r2SCAN meta-GGA run on V20Si4C7P in Cmm2 finished: shear elastic modulus = 174 GPa, elastic modulus = 421 GPa
r2SCAN meta-GGA run on AuPO4 in C2/c, #15 finished: shear elastic modulus = 18.5 GPa, elastic modulus = 46.7 GPa, Poisson's ratio ν = 0.26, theoretical density = 5.70 g/cc, bulk modulus = 24.6 GPa, universal anisotropy = 12
r2SCAN+rVV10 run on Rb2PuCl5 in Pnma, #62 finished: shear elastic modulus = 12.0 GPa, elastic modulus = 30.5 GPa, Poisson's ratio ν = 0.27, theoretical density = 4.24 g/cc, bulk modulus = 21.4 GPa, universal anisotropy = 0.63
r2SCAN+rVV10 run on K2PtCl6-type Rb2TiCl6 finished: shear elastic modulus = 10.1 GPa, elastic modulus = 25.7 GPa, Poisson's ratio ν = 0.27, theoretical density = 3.00 g/cc, bulk modulus = 18.9 GPa, universal anisotropy = 0.58; vs experiment: density = 2.92 g/cm³ (298 K)
r2SCAN+rVV10 run on Cu2CdIn2Se5 in Cm, #8 finished: shear elastic modulus = 20.5 GPa, elastic modulus = 55.4 GPa, Poisson's ratio ν = 0.35, theoretical density = 5.73 g/cc, bulk modulus = 61.8 GPa, universal anisotropy = 1.1
r2SCAN meta-GGA run on NbNiAs in Pnma finished: shear elastic modulus = 79 GPa, elastic modulus = 209 GPa
r2SCAN+rVV10 run on NaHgSb in F-43m, #216 finished: shear elastic modulus = 21 GPa, elastic modulus = 53 GPa
r2SCAN meta-GGA run on Y2Pd4SnGe3 in P-4m2, #115 finished: shear elastic modulus = 31.1 GPa, elastic modulus = 85.9 GPa, Poisson's ratio ν = 0.38, theoretical density = 8.20 g/cc, bulk modulus = 116 GPa, universal anisotropy = 0.61
r2SCAN meta-GGA run on La8RuAl2 in C2/m, #12 finished: shear elastic modulus = 17.5 GPa, elastic modulus = 46.0 GPa, Poisson's ratio ν = 0.32, theoretical density = 6.29 g/cc, bulk modulus = 41.6 GPa, universal anisotropy = 0.55
r2SCAN meta-GGA run on Y2ZrZn6 in P6/mmm, #191 finished: shear elastic modulus = 55.7 GPa, elastic modulus = 137 GPa, Poisson's ratio ν = 0.23, theoretical density = 6.48 g/cc, bulk modulus = 83.7 GPa, universal anisotropy = 0.35
r2SCAN meta-GGA run on Sr2AgCuF8 in P-1, #2 finished: shear elastic modulus = 25.5 GPa, elastic modulus = 65.2 GPa, Poisson's ratio ν = 0.28, theoretical density = 4.57 g/cc, bulk modulus = 47.6 GPa, universal anisotropy = 0.69
r2SCAN meta-GGA run on AgCuBr2 in P-4m2, #115 finished: shear elastic modulus = 4 GPa, elastic modulus = 13 GPa
r2SCAN meta-GGA run on FeTa2Se4 in C2/m, #12 finished: shear elastic modulus = 47.6 GPa, elastic modulus = 121 GPa, Poisson's ratio ν = 0.27, theoretical density = 8.87 g/cc, bulk modulus = 84.3 GPa, universal anisotropy = 0.72
r2SCAN+rVV10 run on C15H11NO in P-1, #2 finished: shear elastic modulus = 5.4 GPa, elastic modulus = 14.1 GPa, Poisson's ratio ν = 0.32, theoretical density = 1.44 g/cc, bulk modulus = 12.5 GPa, universal anisotropy = 3.5
r2SCAN meta-GGA run on GaNbO4 in Pnc2, #30 finished: shear elastic modulus = 73.7 GPa, elastic modulus = 197 GPa, Poisson's ratio ν = 0.34, theoretical density = 5.89 g/cc, bulk modulus = 196 GPa, universal anisotropy = 0.49
r2SCAN+rVV10 run on RbP5 in Pmc21, #26 finished: shear elastic modulus = 16.9 GPa, elastic modulus = 41.6 GPa, Poisson's ratio ν = 0.23, theoretical density = 2.64 g/cc, bulk modulus = 23.3 GPa, universal anisotropy = 2.2